{"formula": "LiBr", "sg": "F-43m", "case": "type: rock salt", "xc": "derived from the RPA on a second structure type (on r2SCAN's orbitals)", "absolute RPA energy difference from the rock-salt structure [meV/atom]": 4}